| Crystal | Space group | Method | Remark | Result |
|---|---|---|---|---|
| C12H10Eu2O16 | P-1, #2 | r²SCAN+rVV10 | - | elastic constant (C24) 28.5 GPa; elastic constant (C25) -0.8 GPa; elastic constant (C26) 18.6 GPa; elastic constant (C34) -7.8 GPa; elastic constant (C35) -17.3 GPa; elastic constant (C36) 7.8 GPa |
| NiPNO5 | Pmn21 | r²SCAN+U+rVV10 | elastically unstable | elastic constant (C11) 188 GPa; elastic constant (C12) 15.6 GPa; elastic constant (C13) 9.0 GPa; elastic constant (C22) 26.5 GPa; elastic constant (C23) 12.5 GPa; elastic constant (C33) 49.7 GPa |
| HfCu2S3 | P21/m, #11 | DFT (r2SCAN) | - | elastic constant (C11) 93.2 GPa; elastic constant (C12) 37.0 GPa; elastic constant (C13) 21.7 GPa; elastic constant (C22) 130 GPa; elastic constant (C23) 38.2 GPa; elastic constant (C33) 124 GPa |
| C14H12BrClOS | P1, #1 | r²SCAN+rVV10 | - | elastic constant (C11) 21.0 GPa; elastic constant (C12) 7.6 GPa; elastic constant (C13) 8.5 GPa; elastic constant (C22) 17.5 GPa; elastic constant (C23) 6.6 GPa; elastic constant (C33) 21.2 GPa |
| NiMg2O3 | C2/m, #12 | r²SCAN+U | - | elastic constant (C11) 355 GPa; elastic constant (C12) 97.9 GPa; elastic constant (C13) 92.4 GPa; elastic constant (C22) 355 GPa; elastic constant (C23) 92.5 GPa; elastic constant (C33) 355 GPa |
| Er2PbS4 | Pnma, #62 | DFT (r2SCAN) | - | elastic constant (C11) 100 GPa; elastic constant (C12) 31.5 GPa; elastic constant (C13) 29.7 GPa; elastic constant (C22) 125 GPa; elastic constant (C23) 41.2 GPa; elastic constant (C33) 112 GPa |
| Zr2CN | R-3m, #166 | DFT (r2SCAN) | - | elastic constant (C11) 488 GPa; elastic constant (C12) 122 GPa; elastic constant (C13) 136 GPa; elastic constant (C33) 464 GPa; elastic constant (C44) 186 GPa; elastic constant (C14) 11.9 GPa |
| ZrCl2 | P-1 | r²SCAN+rVV10 | - | elastic constant (C24) -1.0 GPa; elastic constant (C25) 0.0 GPa; elastic constant (C26) -4.0 GPa; elastic constant (C34) -7.7 GPa; elastic constant (C35) -8.8 GPa; elastic constant (C36) 2.7 GPa |